Computed values

[r2SCAN] Ni₅ZnSi₂ [Cmmm, #65]: magnetic moment per atom = 0.0 μB per atom
[r2SCAN] YZn [Cmcm, #63]: magnetic moment per atom = 0.2 μB per atom
[r2SCAN] SrRhAl4 [Pmma]: magnetic moment per atom = 0.0 μB per atom
[r2SCAN+U] NiV₅(PO₄)₆ [P1, #1]: magnetic moment per atom = 0.0 μB per atom
[LDA] BaNi₃Ag₂ [P6/mmm, #191], on the lattice of BaPt3Ag2: magnetic moment per atom = 0.0 μB per atom
[r2SCAN] MnPdZn₂ [Fm-3m, #225]: magnetic moment per atom = 1.0 μB per atom
[r2SCAN] Mn₆ZnGaN₂ [Fm-3m, #225]: magnetic moment per atom = 0.0 μB per atom
[PBEsol] Tb₂O₃ [P-3m1, #164], -1% biaxial strain in the (0001) plane: magnetic moment per atom = 2.4 μB per atom
[TASK] Rb₃OsS₄ [I4/mmm, #139]: magnetic moment per atom = 0.1 μB per atom
[r2SCAN+U] La₂MgMnO₆ [C2/m, #12]: magnetic moment per atom = 0.0 μB per atom
[r2SCAN] FeNi₉Al₂ [P4/mmm, #123]: magnetic moment per atom = 0.6 μB per atom
[r2SCAN+rVV10] ZnGa2As2 [Pmm2]: magnetic moment per atom = 0.0 μB per atom
[r2SCAN+rVV10] SrTh3Bi4 [Cmmm]: magnetic moment per atom = 0.0 μB per atom
[r2SCAN+rVV10] SbTeI [C2/m, #12]: magnetic moment per atom = 0.0 μB per atom
[r2SCAN+U] Rh2O3(II)-type Fe2O3 [Pbcn]: magnetic moment per atom = 0.0 μB per atom; vs experiment: Fe2O3 (phase not stated): saturation moment per atom = 0.48 μB (saturation moment at 0 K, printed per Fe atom, ferromagnetic form)
[r2SCAN+U+rVV10] TiOI [Pmmn, #59]: magnetic moment per atom = 0.3 μB per atom